Computed values

crystal  space group  theory  hole mass (harmonic mean over directions) [m_e]  shear modulus (Hill average) [GPa]  Young's modulus (Hill average) [GPa]  Poisson's ratio (Hill average)  longitudinal speed of sound in a polycrystal [km/s]
YLaRb2Te4  P2/m, monoclinic  r²SCAN  0.448  16.74  41.83  0.249  3.241